DFT results

r²SCAN predicts that orthorhombic Mg3Se2SnTe2 [Pmmm] has a volume of the conventional unit cell of 202.7 Å³ and a number of formula units Z of 1.
PBE predicts that tetragonal In3PSb2 [I-4m2] has a volume of the conventional unit cell (12 atoms) of 395.1 Å³.
PBEsol predicts that Cd2Zn6S5Se3 [P3m1] has a volume of the conventional unit cell of 346.4 Å³, a number of atoms in the cell of 16 and a volume per atom of 21.65 Å³.
PBEsol predicts that beta-mercury sulfide [F-43m] has a volume of the conventional unit cell of 204.2 Å³ and a number of atoms in the cell of 8.
r2SCAN+rVV10 predicts that trigonal PoTe3Tl2 [P-3m1] has a volume of the conventional unit cell of 206.4 Å³, a number of atoms in the cell of 6 and a volume per atom of 34.40 Å³.
PBEsol predicts that fluorite-type PtAl2 [Fm-3m] has a volume of the conventional unit cell (12 atoms) of 204.5 Å³.
r²SCAN gives tetragonal Au2CdSiTe4 [I-42m] a volume of the conventional unit cell of 494.0 Å³, a number of formula units Z of 2 and a volume per atom of 30.87 Å³.
SevenNet-0+D3(BJ) (machine-learned potential) gives Ga4P2AsSb [Pmm2] a volume of the conventional unit cell of 179.2 Å³ and a number of formula units Z of 1.
PBEsol predicts that orthorhombic SiWZr [Pnma] has a volume of the conventional unit cell of 198.2 Å³, a number of atoms in the cell of 12 and a volume per atom of 16.52 Å³.
r2SCAN+rVV10 predicts that hexagonal Br2CsHgNO3 [P6_3/mmc] has a volume of the conventional unit cell (16 atoms) of 371.0 Å³.
SCAN gives trigonal CrN3TiV [P3m1] (remark: doubtful) a volume of the conventional unit cell (6 atoms) of 54.93 Å³.
r²SCAN predicts that monoclinic IrLiO6Sm2 [P2_1/c] has a volume of the conventional unit cell of 234.8 Å³ and a number of formula units Z of 2.
r²SCAN gives tetragonal CdK2Sn4 [I-42m] a volume of the conventional unit cell of 529.8 Å³ and a number of atoms in the cell of 14.
r²SCAN gives orthorhombic C2Hf2NNb [Immm] a volume of the conventional unit cell (12 atoms) of 141.5 Å³ and a volume per atom of 11.79 Å³.
r²SCAN gives CrH(NH2)2 [C2/c] a volume of the conventional unit cell (Z = 4) of 271.0 Å³ and a volume per atom of 8.470 Å³.
LDA predicts that monoclinic Al2As5Ga2In [Cm] has a volume of the conventional unit cell (20 atoms) of 464.7 Å³.
r2SCAN+rVV10 gives orthorhombic Sb2Sc5Si2 [Cmce] a volume of the conventional unit cell (36 atoms) of 766.8 Å³.
r²SCAN predicts that monoclinic Cu4NbV [C2/m] has a volume of the conventional unit cell (12 atoms) of 154.5 Å³.
MACE-MPA-0 (machine-learned potential) gives orthorhombic CoIrSi4Ta2Zr2 [C222] a volume of the conventional unit cell (Z = 2) of 325.7 Å³.
HSE06 predicts that hexagonal SrZn5 [P6/mmm] has a volume of the conventional unit cell of 114.4 Å³ and a number of atoms in the cell of 6.
PBEsol gives orthorhombic Mn2Ni4PdPt [Pmmm] a volume of the conventional unit cell (8 atoms) of 96.43 Å³ and a volume per atom of 12.05 Å³.
r2SCAN+U gives triclinic Ni6O7 [P-1] a volume of the conventional unit cell (26 atoms) of 248.0 Å³.
PBEsol gives monoclinic AuHf4Ni3 [Pm] a volume of the conventional unit cell (8 atoms) of 133.9 Å³ and a volume per atom of 16.74 Å³.
r2SCAN+rVV10 predicts that monoclinic P2Se7W [C2] has a volume of the conventional unit cell (Z = 2) of 585.8 Å³ and a volume per atom of 29.29 Å³.
vdW-DF3-opt2 gives rhombohedral Au2SeW [R-3m] a volume of the conventional unit cell (hexagonal axes, 12 atoms) of 239.7 Å³.
r2SCAN+D4 gives monoclinic S2Sb5Se5 [C2/m] a volume of the conventional unit cell of 653.8 Å³ and a number of formula units Z of 2.
r²SCAN predicts that Na2CaCd2Te4 [C2/m] has a volume of the conventional unit cell of 588.0 Å³, a number of formula units Z of 2 and a volume per atom of 32.67 Å³.
SevenNet-0 (machine-learned potential) gives trigonal copper indium oxide (CuInO2) [P3m1] a volume of the conventional unit cell (4 atoms) of 56.92 Å³ and a volume per atom of 14.23 Å³.
r2SCAN+rVV10 predicts that tetragonal Ag2BaO4 [P4_2/mmc] has a volume of the conventional unit cell (Z = 2) of 253.0 Å³.
SevenNet-l3i5 (machine-learned potential) predicts that tetragonal NbZn3Zr2 [P4/mmm] has a volume of the conventional unit cell of 107.7 Å³ and a number of atoms in the cell of 6.
r²SCAN predicts that tetragonal GeLaNi2Sb [P4/nmm] has a volume of the conventional unit cell (10 atoms) of 185.7 Å³.
PBEsol predicts that cubic Hf3Ni4Sn4Ti [P-43m] has a volume of the conventional unit cell of 215.7 Å³ and a number of formula units Z of 1.